First-principles data

## WMgNa₄O₆ (space group C2/c)
r²SCAN+rVV10 results
shear modulus: 66 GPa
Young's modulus: 162 GPa

## C₁₀H₁₆N₂O₄ (space group P2₁/c)
r²SCAN+rVV10 results
energy above hull: 155 meV/atom
cohesive energy: 4.59 eV/atom
density: 1.37 g/cm³

## PdBa₄P₂ (space group I4̄2d)
r²SCAN+rVV10 results
electron mass (in the ab plane): 1.5 m_e
electron mass (along c): 0.16 m_e

## MoRu5 (space group Cmmm), +2% biaxial strain in the (001) plane, other dimensions held
DFT-r2SCAN results
density of states within about 0.2 eV of the Fermi level: 1.113 states/eV per atom
energy relative to the unstrained cell: 22.75 meV/atom
mean in-plane stress, positive in tension: 12.80 GPa

## Zn₂Rh₆B (space group Fm3̄m)
DFT-r2SCAN results
reflectance (450 nm): 56 %
reflectance (550 nm): 66 %
reflectance (633 nm): 73 %
reflectance (650 nm): 74 %

## TiRhSn (space group F-43m)
DFT-r2SCAN results
volume: 19.3 Å³/atom

## Al₅Mn₂Hf (space group I4/mmm)
DFT-r2SCAN results
resistivity times mean free path along worst axis: 38.7 ×10⁻¹⁶ Ω m²
spin polarisation of current: -8 %

## TaNbNiP (space group P21/m)
DFT-r2SCAN results
unscreened plasma energy of free electrons: 3.47 eV
least unscreened plasma energy over polarisations: 2.77 eV
lowest plasmon: 20.63 eV
sunlight absorbed by an opaque piece: 46 %
daylight through a 10 nm film: 21 %
width of hyperbolic range: 0.00 eV